Calculations on Cu$_2$InGaTe$_2$Se$_2$ in C2 with r2SCAN+rVV10 yield an average vibrational frequency of the copper atoms of 121 cm-1, an average vibrational frequency of the indium atoms of 121 cm-1, an average vibrational frequency of the gallium atoms of 164 cm-1, an average vibrational frequency of the tellurium atoms of 122 cm-1 and an average vibrational frequency of the selenium atoms of 153 cm-1.

Calculations on Ba$_2$Cu(BO$_3$)$_2$ in C2/m with DFT (r2SCAN) yield an average vibrational frequency of the barium atoms of 104 cm-1, an average vibrational frequency of the copper atoms of 216 cm-1, an average vibrational frequency of the boron atoms of 878 cm-1 and an average vibrational frequency of the oxygen atoms of 456 cm-1.

Calculations on In2AlN3 in Cmc21 with DFT (r2SCAN) yield an average vibrational frequency of the indium atoms of 162 cm-1, an average vibrational frequency of the aluminum atoms of 421 cm-1 and an average vibrational frequency of the nitrogen atoms of 546 cm-1.

With DFT (r2SCAN), we obtain for perovskite-type YRh3B in Pm-3m an average vibrational frequency of the yttrium atoms of 153 cm-1, an average vibrational frequency of the rhodium atoms of 153 cm-1 and an average vibrational frequency of the boron atoms of 553 cm-1.